| Compound | Symmetry | Case | Theory | Remark | Result |
|---|---|---|---|---|---|
| RbAgTcF6 | P-31c | - | r2SCAN shifted to the HSE06 gap | - | energy at which direct absorption first reaches 1 per micrometre 4.94 eV; theoretical absorption onset relative to the band gap 0.73 eV; energy at which direct absorption first reaches 10 per micrometre 5.29 eV; direct-transition absorption coefficient α(589 nm) 0.00 per μm; ideal solar cell efficiency for a 0.5 μm thick absorber with direct absorption only 0.0 % |
| tantalum trisulfide | P21/m | - | HSE06 + SOC | - | electrical conductivity per relaxation time σ/τ of the undoped material in its most conductive direction at 300 K 0.00034 ×10¹⁸ per Ω m s; electrical conductivity per relaxation time σ/τ of the undoped material in its most conductive direction at 600 K 0.10 ×10¹⁸ per Ω m s; electrical conductivity per relaxation time σ/τ of the undoped material in its most conductive direction at 900 K 0.87 ×10¹⁸ per Ω m s; undoped electrical conductivity over relaxation time along the second principal axis at 300 K 0.00023 ×10¹⁸ per Ω m s; undoped electrical conductivity over relaxation time along the second principal axis at 600 K 0.070 ×10¹⁸ per Ω m s; undoped electrical conductivity over relaxation time along the second principal axis at 900 K 0.54 ×10¹⁸ per Ω m s |
| In2Au2Ac | I4/mmm | - | DFT (r2SCAN) | - | Im ε_inter at ħω = 3 eV 13; Im ε_inter at ħω = 5 eV 5.1 |
| HgCd3Se4 | P-43m | - | r2SCAN and r2SCAN+rVV10 | - | low-frequency dielectric constant 13.1 |
| Hg4PbSe2Te3 | R3m | - | PBE0 | - | theoretical direct band gap 0.523 eV |
| MnCa2N2 | C2/m | - | DFT (r2SCAN) | - | formation energy from the elements -0.95 eV/atom |
| GaHg2CuS4 | I-4 | point defect Cu(Hg), 2b (0 0 0.5), allowed μi giving the lowest defect E_form | r2SCAN with HSE06 band edges | - | E_form (EF at midgap) 0.34 eV |
| ScLa3O | Pm-3m | neutral point defect H(i), supercell size: 35 atoms | r2SCAN-L | - | N(E) within ~0.4 eV of EF 1.013 states/eV per atom |
| Sc2GeTe4 | C2/m | - | r2SCAN+rVV10 | - | compression modulus 43 GPa |
| InMg3 | P63/mmc | - | DFT (r2SCAN) | - | ⟨V_Bader⟩(Mg) 10.7 Å3; ⟨V_Bader⟩(In) 56.8 Å3 |
| amorphous Sb33Sn15Se52 | - | - | r2SCAN+rVV10 | a learned potential made the glass | material density 5.509 g/cm^3; Young's modulus of elasticity 24.237 GPa; average coordination number Z 2.745; mean bond length 2.727 Å; energy of formation ΔEf -0.220 eV/atom |
| gamma′-vanadium pentoxide | - | - | DFT (r2SCAN) | - | ⟨q_Bader⟩(V) 2.33 e; ⟨q_Bader⟩(O) -0.93 e |